tetragonal Ba₇Bi₃O₂ (barium bismuth oxide) (space group No. 139) | r2SCAN+rVV10 | cell volume per atom 34.8 A^3/atom